Compound  Symmetry  System  Functional  Remark  Result
Ba<sub>7</sub>PS<sub>5</sub>  Cmcm  -  r2SCAN+rVV10  -  hull distance 39 meV atom⁻¹; cohesive energy of the solid 4.75 eV atom⁻¹; density of states at the Fermi level 0.25 per eV per atom; bare electronic specific heat coefficient γ 7.5 mJ/(mol K²); D<sub>calc</sub> 4.31 g/cm³
Ca<sub>3</sub>Ni<sub>4</sub>Ga<sub>2</sub>  C2/m  -  r²SCAN  -  hull distance 0.0 meV atom⁻¹; cohesive energy of the solid 3.76 eV atom⁻¹; density of states at the Fermi level 0.54 per eV per atom; bare electronic specific heat coefficient γ 11.43 mJ/(mol K²); D<sub>calc</sub> 4.94 g/cm³
MgZrCo<sub>2</sub>  Fm-3m  (110) in-plane biaxial strain of +1.5%  PBEsol+DMFT  -  linear specific heat coefficient γ 4.204 mJ/(mol K²)
Chevrel phase HoMo<sub>6</sub>Se<sub>8</sub>  -  -  r²SCAN  -  hull distance 19 meV atom⁻¹; density of states at the Fermi level 0.50 per eV per atom; bare electronic specific heat coefficient γ 17.7 mJ/(mol K²); D<sub>calc</sub> 7.42 g/cm³
amorphous Co<sub>71</sub>Y<sub>11</sub>P<sub>18</sub>  -  -  r²SCAN  a learned potential made the glass  lattice vibrational entropy at 300 K 3.57 k_B per atom; phonon zero-point energy 38.0 meV atom⁻¹
2H-vanadium diselenide (VSe2)  P6<sub>3</sub>/mmc  -  PBEsol+DMFT  -  linear specific heat coefficient γ 16.407 mJ/(mol K²)
Y<sub>4</sub>RuPt<sub>3</sub>  P4/mmm  -  r²SCAN  -  hull distance 40 meV atom⁻¹; cohesive energy of the solid 6.04 eV atom⁻¹; density of states at the Fermi level 0.41 per eV per atom; bare electronic specific heat coefficient γ 7.68 mJ/(mol K²); D<sub>calc</sub> 10.46 g/cm³; E<sub>form</sub> (SOC) -1.030 eV atom⁻¹
ternesite (calcium sulfosilicate) (Ca5Si2O8(SO4))  -  -  r²SCAN  -  phonon contribution to the entropy (T = 50 K) 22 J/(mol K); phonon contribution to the entropy (T = 100 K) 90 J/(mol K); phonon contribution to the entropy (T = 200 K) 236 J/(mol K); phonon contribution to the entropy (T = 298 K) 362 J/(mol K); phonon contribution to the entropy (T = 600 K) 642 J/(mol K); phonon contribution to the entropy (T = 1000 K) 878 J/(mol K)
NbReS4  R3m  -  PBEsol+DMFT  -  linear specific heat coefficient γ 11.532 mJ/(mol K²)
Ta<sub>4</sub>CuGe  P4/mcc  -  r²SCAN  -  hull distance 75 meV atom⁻¹; cohesive energy of the solid 6.78 eV atom⁻¹; density of states at the Fermi level 0.79 per eV per atom; bare electronic specific heat coefficient γ 11.16 mJ/(mol K²); D<sub>calc</sub> 14.58 g/cm³; E<sub>form</sub> (SOC) -0.188 eV atom⁻¹
Mg<sub>2</sub>Pt<sub>4</sub>Ga<sub>3</sub>  Cmce  -  r²SCAN  -  hull distance 21 meV atom⁻¹; cohesive energy of the solid 4.61 eV atom⁻¹; density of states at the Fermi level 0.31 per eV per atom; bare electronic specific heat coefficient γ 6.66 mJ/(mol K²); D<sub>calc</sub> 11.59 g/cm³; E<sub>form</sub> (SOC) -0.729 eV atom⁻¹
Y<sub>2</sub>CoSnO<sub>6</sub>  Pmc2<sub>1</sub>  -  PET-OMat, harmonic, on a structure that the potential relaxed and DFT didn't  -  first phononic band gap edge ratio from a machine-learned interatomic potential (upper/lower, 1 when there is no gap) 1; zero-point energy from a machine-learned potential 57.6 meV atom⁻¹; vibrational contribution to the entropy at T = 298 K (ML potential) 213 J/(mol K)
Ti<sub>3</sub>PN  Cmcm  -  r²SCAN  -  hull distance 0.0 meV atom⁻¹; cohesive energy of the solid 5.99 eV atom⁻¹; density of states at the Fermi level 0.42 per eV per atom; bare electronic specific heat coefficient γ 4.90 mJ/(mol K²); D<sub>calc</sub> 4.98 g/cm³
silver aluminum telluride (AgAlTe2)  P-4m2  -  r²SCAN  -  lowest optical-branch frequency at the BZ center (negative for an imaginary mode) 42.79 1/cm; mean linear expansion coefficient α at 300 K 7.012 ppm/°C; average Grüneisen parameter at 300 K 0.787; isobaric heat capacity at 300 K 95.12 J/(mol K); S(298.15 K) 167.20 J/(mol K)
Ta<sub>3</sub>SnB<sub>2</sub>  P6<sub>3</sub>/mmc  -  r²SCAN  -  hull distance 79 meV atom⁻¹; cohesive energy of the solid 7.12 eV atom⁻¹; density of states at the Fermi level 0.29 per eV per atom; bare electronic specific heat coefficient γ 4.02 mJ/(mol K²); D<sub>calc</sub> 12.78 g/cm³; E<sub>form</sub> (SOC) -0.544 eV atom⁻¹
W<sub>2</sub>CoAl<sub>3</sub>  R-3m  (0001) in-plane biaxial strain of -1.5%  PBEsol+DMFT  -  linear specific heat coefficient γ 3.558 mJ/(mol K²)
CaAgZnGa<sub>2</sub>  I-4m2  -  r²SCAN  -  hull distance 36 meV atom⁻¹; cohesive energy of the solid 2.77 eV atom⁻¹; density of states at the Fermi level 0.40 per eV per atom; bare electronic specific heat coefficient γ 4.65 mJ/(mol K²); D<sub>calc</sub> 5.95 g/cm³
YCuSn  P6<sub>3</sub>mc  -  r²SCAN  -  hull distance 8 meV atom⁻¹; cohesive energy of the solid 4.43 eV atom⁻¹; density of states at the Fermi level 0.12 per eV per atom; bare electronic specific heat coefficient γ 0.84 mJ/(mol K²); D<sub>calc</sub> 6.98 g/cm³; E<sub>form</sub> (SOC) -0.675 eV atom⁻¹
Mg2Zr2Zn  I4/mmm  -  r²SCAN  -  hull distance 28 meV atom⁻¹; cohesive energy of the solid 3.36 eV atom⁻¹; density of states at the Fermi level 0.59 per eV per atom; bare electronic specific heat coefficient γ 7.00 mJ/(mol K²); D<sub>calc</sub> 4.77 g/cm³
SrPt<sub>3</sub>  R-3m  -  r²SCAN  -  hull distance 0.0 meV atom⁻¹; cohesive energy of the solid 5.49 eV atom⁻¹; density of states at the Fermi level 0.54 per eV per atom; bare electronic specific heat coefficient γ 5.08 mJ/(mol K²); D<sub>calc</sub> 14.49 g/cm³; E<sub>form</sub> (SOC) -0.749 eV atom⁻¹
Y<sub>2</sub>Pd<sub>3</sub>AlGe<sub>4</sub>  P-4m2  -  r²SCAN  -  hull distance 52 meV atom⁻¹; cohesive energy of the solid 4.74 eV atom⁻¹; density of states at the Fermi level 0.21 per eV per atom; bare electronic specific heat coefficient γ 5.0 mJ/(mol K²); D<sub>calc</sub> 7.42 g/cm³
NbCoRuPt  Pmmm  -  r²SCAN  -  hull distance 45 meV atom⁻¹; cohesive energy of the solid 6.17 eV atom⁻¹; density of states at the Fermi level 0.49 per eV per atom; bare electronic specific heat coefficient γ 4.60 mJ/(mol K²); D<sub>calc</sub> 13.07 g/cm³; E<sub>form</sub> (SOC) -0.382 eV atom⁻¹
Nb<sub>2</sub>WS<sub>6</sub>  C2/m  two-dimensional (2D) nanosheet, 1L  PBEsol+DMFT  -  linear specific heat coefficient γ 7.461 mJ/(mol K²)
Zr2AuZn2  C2/m  -  r²SCAN  -  hull distance 93 meV atom⁻¹; cohesive energy of the solid 3.92 eV atom⁻¹; density of states at the Fermi level 0.75 per eV per atom; bare electronic specific heat coefficient γ 8.90 mJ/(mol K²); D<sub>calc</sub> 9.24 g/cm³; E<sub>form</sub> (SOC) -0.389 eV atom⁻¹